First-principles data

compound; space group; method; E_hull [meV/atom]; cohesive energy [eV/atom]; mass density [g/cm³]
LiGaRh₄O₈; F4̄3m; r2SCAN; 11; 4.75; 6.73
LiAgSe; Pmn2₁; r2SCAN; 21; 3.08; 5.34